DFT results

RbV4O8 (C2/m, monoclinic), start: HSE06; G0W0 from HSE06; bandgap from single-shot GW on top of HSE06 1.53 eV; minimum direct quasiparticle gap within a single spin channel (G_0W_0, HSE06 starting point) 1.64 eV; energy separation between spin-up and spin-down conduction band minima from one-shot GW on HSE06 0.62 eV; VBM exchange splitting ΔEex (G₀W₀/HSE06) 2.60 eV